DFT results

crystal  symmetry  system  method  result
technetium germanide TcGe  No. 198  spin-orbit: if heavy  r2SCAN with the coupling to phonons  Sommerfeld coefficient γ in r2SCAN, with any correction for spin-orbit coupling 5.51 mJ/(mol K²)
MgSeO4  No. 63  H interstitial  HSE06 hybrid DFT  transition level above valence band (+1/0) 3.79 eV; transition level below conduction band (+1/0) 1.55 eV; transition level above valence band (0/-1) 3.87 eV; transition level below conduction band (0/-1) 1.47 eV
Ac-Al compound AcAl2  No. 191  -  r2SCAN meta-GGA  interband ε2 (3 eV) 17; interband ε2 (5 eV) 5.4
Cd4ZnSe2Te3  No. 160  -  SG4  formation energy -0.4 eV/atom
HgCdSe2  Pmn21  -  r2SCAN+rVV10  field gradient Vzz (Cd) 0.51 ×10²¹ V/m²; field gradient's asymmetry (Cd) 0.04
AsPS3  Ima2  -  r2SCAN+rVV10  energy above hull 155 meV/atom; cohesive energy 3.23 eV/atom; density 1.98 g/cm³
chalcopyrite MgSiP2  -  -  vdW-DF3-opt2  formation energy -0.4 eV/atom
rubidium titanium bromide Rb2TiBr5  No. 47  -  r2SCAN+U+rVV10  nearest neighbours (Ti–Br) 2.57 Å; nearest neighbours (Rb–Br) 3.68 Å
barium aluminum hydride Ba2AlH7  No. 15  holes in the valence band  r2SCAN + SOC  Seebeck coefficient at 900 K (doping 1e+18 per cm³) 764 μV/K; Seebeck coefficient at 900 K (doping 1e+19 per cm³) 566 μV/K; Seebeck coefficient at 900 K (doping 1e+20 per cm³) 367 μV/K; Seebeck coefficient at 900 K (doping 1e+21 per cm³) 168 μV/K
Sr2Ca6Pd  Fm-3m  -  r2SCAN meta-GGA  shear modulus 9.4 GPa; Young's modulus 23.9 GPa; Poisson ratio 0.28; density 2.30 g/cm³; hydrostatic bulk modulus 17.7 GPa; universal anisotropy index 1.3
CsK6NaGe4Si4  No. 14  -  r2SCAN meta-GGA  density 2.30 g/cm³; energy above competing phases 74 meV/atom; cohesive energy 2.72 eV/atom
(10-10) S surface  No. 148  -  r2SCAN+D4  surface energy 0.2 J/m2